Computed values

Crystal; Space group; System; Theory; 300 K Seebeck coefficient when doped to 1e+18 carriers per cubic centimeter [μV K⁻¹]; 300 K Seebeck coefficient when doped to 1e+19 carriers per cubic centimeter [μV K⁻¹]; 300 K Seebeck coefficient when doped to 1e+20 carriers per cubic centimeter [μV K⁻¹]
Al3YN4; Cm; conduction electrons; r2SCAN + SOC; -335; -153; -42